Calculated properties

Compound & Symmetry & Theory & Result \\
\hline
AuTaS₂ & No. 194 & r2SCAN meta-GGA & elastic shear modulus 52.3 GPa; modulus of elasticity 137 GPa; Poisson's ratio 0.31; density ρ 9.89 g/cm3; bulk modulus 112 GPa; universal anisotropy 1.9 \\
pyrite-type cobalt diselenide & - & RPBE & total magnetic moment per atom 0.3 Bohr magnetons per atom \\
Mg2NaInSe4 & Cm & PET-MAD-S 1.6 (machine-learned potential) & formation enthalpy -1.2 eV per atom \\
Cs₂RuCl₄F₂ & No. 139 & HSE06 hybrid DFT & calculated minimum direct band gap 2.35 eV \\